According to hybrid DFT (HSE06), MgMn3AuSn (R3m) (remark: not the ground state; doubtful) has a conventional cell volume (hexagonal axes, 18 atoms) of 269.2 Å³.

At the rev-vdW-DF2 level, Cs2La2S3 (P-3m1) shows a conventional cell volume of 505.3 Å³ and a number of formula units Z of 2.

According to DFT (r2SCAN), Al5Ti3 (Pmmm) has a unit cell volume of 126.6 Å³ and a number of atoms in the cell of 8.

According to PET-OMAD-S (machine-learned potential), Al6Cu (C2/m) has a unit cell volume of 215.1 Å³ and a number of formula units Z of 2.